Computed values

Q: What does PBEsol give for SnSi5 (P3m1)?
A: The Voigt–Reuss–Hill shear modulus is 45.86 GPa, the VRH Young's modulus is 115.3 GPa, the elastic constant C11 is 140.9 GPa, the elastic constant C12 is 51.70 GPa, the elastic constant C13 is 39.97 GPa and the elastic constant C33 is 166.0 GPa.

Task: estimate the PET-MAD-S 1.6 (machine-learned potential) result for Pb3SnSe2Te2 (R3m).
Answer: lowest ω_opt(Γ) (< 0 if imaginary) 25.47 cm-1

Task: estimate the HSE06 result for Al2BiSb (I-42d).
Answer: high-frequency dielectric constant 11.7, refractive index 3.42, birefringence 0.001, optical reflectivity at photon energies below Eg 0.299 and αe 22.7 Å³ per formula unit

Task: estimate the r2SCAN+rVV10 result for Tl5Te3 (I4/mcm).
Answer: mean net atomic charge of Tl from Bader analysis 0.39 e and mean net atomic charge of Te from Bader analysis -0.66 e

Task: estimate the r2SCAN result for Rb2Cd3O4 (C2/c).
Answer: mean net atomic charge of Rb from Bader analysis 0.83 e, mean net atomic charge of Cd from Bader analysis 1.12 e and mean net atomic charge of O from Bader analysis -1.26 e

Task: estimate the r2SCAN result for ZrRhPdZn (I-4m2).
Answer: compression modulus 174 GPa

Q: What does r2SCAN with HSE06 band edges give for Cl incorporated on the O sublattice in Sr2V2O7 (C2/m) (2c site (0, 0, 0.5), most favorable growth conditions for this defect) (remark: further charges may be stable)?
A: The formation energy E_f of the defect with charge +1 for a Fermi level at the top of the valence band is -0.78 eV and the formation energy E_f of the defect with charge 0 for a Fermi level at the top of the valence band is 2.83 eV.

Q: What does r2SCAN give for gamma-MnP4?
A: The stiffness matrix element C46 is 8.5 GPa.

Q: What does RPBE give for a (001)-oriented surface of VW6MnZn8Al16 (Pm) (slab: large)?
A: The adsorption energy of OH calculated with the RPBE functional is -0.96 eV.

Task: estimate the r2SCAN result for Mg4Au5In (P4/mmm).
Answer: In-site Vzz -3.78 ×10²¹ V/m², (Vxx − Vyy)/Vzz at the In site 0.00, magnitude of CQ(In) 70.6 MHz and highest nuclear quadrupole resonance frequency of indium 11.8 MHz

Q: What does r2SCAN give for Sc3Ge2 (P4/mbm)?
A: The D_calc is 4.65 g/cm3, the signed distance to the hull of all other phases (positive above) is 84 meV per atom, the E_coh per atom is 4.81 eV per atom and the density of states at the Fermi level is 0.86 per eV per atom.

Q: What does SevenNet-0 (machine-learned potential) give for CaAl2O4 (P21/m) ((001) in-plane biaxial strain of -0.8%)?
A: The elastic strain energy is 1.476 meV per atom and the average in-plane stress (tensile positive) is -2.795 GPa.

Task: estimate the BEEF-vdW result for Ta3WS6Te2 (P1).
Answer: DOS within ~0.4 eV of EF 0.527 states/eV per atom

Task: estimate the r2SCAN+U shifted to the HSE06 gap result for BaLa2CoO5 (Immm).
Answer: na(589 nm) 2.13, index of refraction for b-polarized light (589 nm) 2.09 and RI at 589 nm (along c) 2.13

Q: What does r2SCAN+rVV10 give for the 155Gd Mössbauer effect in KGdPo2 (R-3m)?
A: The isomer shift δ at the Gd site referred to a source embedded in SmPd3 is 0.54 mm/s, the Mössbauer quadrupole coupling of gadolinium is -0.02 mm/s, the Gd-site Vzz is -0.044 ×10²¹ V/m² and the (Vxx − Vyy)/Vzz at the Gd site is 0.61.

Task: estimate the r2SCAN result for UReC2 (Pnma).
Answer: site-projected magnetic moment of U 0.94 μ_B